First-principles data

According to r²SCAN, orthorhombic MgSiN2 [Pna21] (+0.75% biaxial strain parallel to (100)) has a d_max from Mg to its first coordination shell of 2.135 Å and a (100) out-of-plane strain of -0.503 %.